DFT-LDA gives AlCl2I (C2/m, No. 12) a lowest q = 0 optical phonon frequency ν_opt (minus sign if imaginary) of 35.55 1/cm.
HSE gives CaNiPdO4 (Imma, No. 74) a calculated direct band gap of 1.79 eV.